Computed values

Task: estimate the a learned potential, quasi-harmonic to first order, at constant pressure, without any electrons' part, on a structure that the potential relaxed and DFT didn't result for As1 Mn1 O6 Y1 in P312.
Answer: heat capacity at constant pressure at 300 K by a learned potential 157.5 J/(mol K)

Task: estimate the a learned potential, quasi-harmonic to first order, at constant pressure, without any electrons' part, on a structure that the potential relaxed and DFT didn't result for O19 Pb4 Re6 in I23.
Answer: heat capacity at constant pressure at 300 K by a learned potential 568 J/(mol K)

Q: What does a learned potential, quasi-harmonic to first order, at constant pressure, without any electrons' part, on a structure that the potential relaxed and DFT didn't give for Al11 Cu4 Mn13 Te32 in P-4?
A: The heat capacity at constant pressure at 300 K by a learned potential is 1422 J/(mol K).

Task: estimate the a learned potential, quasi-harmonic to first order, at constant pressure, on a structure that the potential relaxed and DFT didn't result for Cd2 Mn3 O8 in C2/m.
Answer: heat capacity at constant pressure at 300 K by a learned potential 242 J/(mol K)

Task: estimate the a learned potential, quasi-harmonic to first order, at constant pressure, on a structure that the potential relaxed and DFT didn't result for Mg1 Ni2 Pb1 in Fm-3m.
Answer: heat capacity at constant pressure at 300 K by a learned potential 100.8 J/(mol K)

Q: What does a learned potential, quasi-harmonic to first order, at constant pressure, without any electrons' part, on a structure that the potential relaxed and DFT didn't give for Cr1 Ge1 O4 in I41md?
A: The heat capacity at constant pressure at 300 K by a learned potential is 104.4 J/(mol K).

Task: estimate the a learned potential, quasi-harmonic to first order, at constant pressure, without any electrons' part, on a structure that the potential relaxed and DFT didn't result for Al1 Mg1 O4 Sc1 in P2/m.
Answer: heat capacity at constant pressure at 300 K by a learned potential 122.5 J/(mol K)

Task: estimate the a learned potential, quasi-harmonic to first order, at constant pressure, on a structure that the potential relaxed and DFT didn't result for Ag2 In1 Zn1 in Pmmn.
Answer: heat capacity at constant pressure at 300 K by a learned potential 102.8 J/(mol K)

As measured, Mg1 O5 Ti2 (Cmcm) has a heat capacity of 146.65 J/(mol K) (298 K).
Task: estimate the a learned potential, quasi-harmonic to first order, at constant pressure, without any electrons' part, on a structure that the potential relaxed and DFT didn't result for Mg1 O5 Ti2 in Cmcm.
Answer: heat capacity at constant pressure at 300 K by a learned potential 146.4 J/(mol K)

Q: What does a learned potential, quasi-harmonic to first order, at constant pressure, without any electrons' part, on a structure that the potential relaxed and DFT didn't give for Cu2 Hg1 in Fd-3m?
A: The heat capacity at constant pressure at 300 K by a learned potential is 76.2 J/(mol K).

Task: estimate the a learned potential, quasi-harmonic to first order, at constant pressure, without any electrons' part, on a structure that the potential relaxed and DFT didn't result for Hf3 Tc4 W2 Zn1 in P4/mmm.
Answer: heat capacity at constant pressure at 300 K by a learned potential 238 J/(mol K)

Q: What does a learned potential, quasi-harmonic to first order, at constant pressure, without any electrons' part, on a structure that the potential relaxed and DFT didn't give for Hf4CN3 in R-3m?
A: The heat capacity at constant pressure at 300 K by a learned potential is 157.6 J/(mol K).

Q: What does a learned potential, quasi-harmonic to first order, at constant pressure, on a structure that the potential relaxed and DFT didn't give for gamma-Mg2GeO4?
A: The heat capacity at constant pressure at 300 K by a learned potential is 122.5 J/(mol K).

Task: estimate the a learned potential, quasi-harmonic to first order, at constant pressure, on a structure that the potential relaxed and DFT didn't result for C1 N4 Ti5 in R-3m.
Answer: heat capacity at constant pressure at 300 K by a learned potential 181 J/(mol K)

Task: estimate the a learned potential, quasi-harmonic to first order, at constant pressure, without any electrons' part, on a structure that the potential relaxed and DFT didn't result for Mg1 Ni1 in Fd-3m.
Answer: heat capacity at constant pressure at 300 K by a learned potential 46.8 J/(mol K)

Q: What does a learned potential, quasi-harmonic to first order, at constant pressure, without any electrons' part, on a structure that the potential relaxed and DFT didn't give for C4 Hf1 Zr4 in I4/m?
A: The heat capacity at constant pressure at 300 K by a learned potential is 174.6 J/(mol K).

Task: estimate the a learned potential, quasi-harmonic to first order, at constant pressure, without any electrons' part, on a structure that the potential relaxed and DFT didn't result for Ce1 La2 N12 W3 Zr2 in I41/acd.
Answer: heat capacity at constant pressure at 300 K by a learned potential 378 J/(mol K)

Task: estimate the a learned potential, quasi-harmonic to first order, at constant pressure, without any electrons' part, on a structure that the potential relaxed and DFT didn't result for Co8 La3 in Im-3m.
Answer: heat capacity at constant pressure at 300 K by a learned potential 268 J/(mol K)

Q: What does a learned potential, quasi-harmonic to first order, at constant pressure, on a structure that the potential relaxed and DFT didn't give for Al2 Ge2 La1 in P-3m1?
A: The heat capacity at constant pressure at 300 K by a learned potential is 117.5 J/(mol K).

Q: What does a learned potential, quasi-harmonic to first order, at constant pressure, without any electrons' part, on a structure that the potential relaxed and DFT didn't give for Al3 Ta4 Ti1 in I4/mcm?
A: The heat capacity at constant pressure at 300 K by a learned potential is 182.4 J/(mol K).

Task: estimate the a learned potential, quasi-harmonic to first order, at constant pressure, on a structure that the potential relaxed and DFT didn't result for Cl1 F1 Fe2 Na6 O8 in Fm-3m.
Answer: heat capacity at constant pressure at 300 K by a learned potential 376 J/(mol K)

Task: estimate the a learned potential, quasi-harmonic to first order, at constant pressure, without any electrons' part, on a structure that the potential relaxed and DFT didn't result for Co1 Hf1 Ta1 in Fmmm.
Answer: heat capacity at constant pressure at 300 K by a learned potential 72.6 J/(mol K)

Q: What does a learned potential, quasi-harmonic to first order, at constant pressure, without any electrons' part, on a structure that the potential relaxed and DFT didn't give for Co2 Si2 Y1 in I4/mmm?
A: The heat capacity at constant pressure at 300 K by a learned potential is 109.5 J/(mol K).

Task: estimate the a learned potential, quasi-harmonic to first order, at constant pressure, on a structure that the potential relaxed and DFT didn't result for Hf2 O6 Zr1 in P42/mnm.
Answer: heat capacity at constant pressure at 300 K by a learned potential 172.8 J/(mol K)

Q: What does a learned potential, quasi-harmonic to first order, at constant pressure, without any electrons' part, on a structure that the potential relaxed and DFT didn't give for As3 Sc4 Se1 in Cmmm?
A: The heat capacity at constant pressure at 300 K by a learned potential is 188.0 J/(mol K).

Experiment gives BeAl2O4 (Pnma) a heat capacity of 25.4 cal/(mol K) (273 to 373 K).
Task: estimate the a learned potential, quasi-harmonic to first order, at constant pressure, without any electrons' part, on a structure that the potential relaxed and DFT didn't result for BeAl2O4 in Pnma.
Answer: heat capacity at constant pressure at 300 K by a learned potential 104.3 J/(mol K)

Q: What does a learned potential, quasi-harmonic to first order, at constant pressure, without any electrons' part, on a structure that the potential relaxed and DFT didn't give for N1 O1 P1 in I-43m?
A: The heat capacity at constant pressure at 300 K by a learned potential is 40.8 J/(mol K).

In experiments on La1 Se1 (Fm-3m), the heat capacity is 11.757 cal/(mol K) (298 K).
Q: What does a learned potential, quasi-harmonic to first order, at constant pressure, without any electrons' part, on a structure that the potential relaxed and DFT didn't give for La1 Se1 in Fm-3m?
A: The heat capacity at constant pressure at 300 K by a learned potential is 49.0 J/(mol K).

Q: What does a learned potential, quasi-harmonic to first order, at constant pressure, without any electrons' part, on a structure that the potential relaxed and DFT didn't give for Co1 O4 Te1 in P21/c?
A: The heat capacity at constant pressure at 300 K by a learned potential is 109.2 J/(mol K).

Task: estimate the a learned potential, quasi-harmonic to first order, at constant pressure, without any electrons' part, on a structure that the potential relaxed and DFT didn't result for Be1 Ca1 O4 Si1 in I-4.
Answer: heat capacity at constant pressure at 300 K by a learned potential 111.3 J/(mol K)

Task: estimate the a learned potential, quasi-harmonic to first order, at constant pressure, without any electrons' part, on a structure that the potential relaxed and DFT didn't result for FeCo6 in R-3.
Answer: heat capacity at constant pressure at 300 K by a learned potential 165.9 J/(mol K)

Task: estimate the a learned potential, quasi-harmonic to first order, at constant pressure, on a structure that the potential relaxed and DFT didn't result for Ca3TlBi2 in Immm.
Answer: heat capacity at constant pressure at 300 K by a learned potential 151.2 J/(mol K)